First-principles data

## CsScThBTe2 (space group P3m1)
r2SCAN results
calculated minimum direct band gap: 0.44 eV
calculated band-gap energy (incl. SOC): 0.20 eV

## YCuS2 (space group Pnma)
optB86b-vdW results
remark: doubtful: it includes the strain energy of another functional's geometry
ΔEf: -1.5 eV/atom

## orthorhombic lanthanum tantalate
HSE06+BSE results
remark: doubtful
binding energy of the first direct exciton: 0.428 eV
index of refraction at 589 nm (excitons included): 2.244

## Cs2CuCmCl6 (space group Fm-3m)
r2SCAN+rVV10 shifted to the HSE06 gap results
refractive index n (λ → ∞): 1.76
electronic part of the relative permittivity (εel): 3.11
RI at 589 nm: 1.79
Abbe number Vd: 41
absorption threshold for vertical transitions at α = 1 μm⁻¹: 4.51 eV
calculated absorption threshold measured from the band-gap energy: 0.27 eV